First-principles data

Formula & Space group & Theory & Result \\
\hline
rock-salt dysprosium arsenide & - & RPBE & unit cell volume 202.5 Å³; number of formula units Z 4; volume per atom 25.31 Å³ \\
L12 Pt3Fe & Pm-3m & revPBE & unit cell volume 60.66 Å³; number of atoms in the cell 4 \\
LaBiO4 & C2/c & SevenNet-l3i5 (machine-learned potential) & volume of the unit cell (Z = 4) 365.1 Å³; volume per atom 15.21 Å³ \\
AuGeAs & Cc & optB86b-vdW & unit cell volume 260.8 Å³; number of formula units Z 4 \\
RaHfS3 & Pnma & r2SCAN+rVV10 & unit cell volume (20 atoms) 499.8 Å³ \\
C & Fd-3m & PBEsol & volume of the conventional unit cell (8 atoms) 44.99 Å³ \\
NiPtS2 & Pmna & r²SCAN & volume of the conventional unit cell (Z = 2) 137.1 Å³; volume per atom 17.14 Å³ \\
Sn3Ge2 & P4/mbm & GFN1-xTB (tight binding) & volume of the unit cell (10 atoms) 185.3 Å³ \\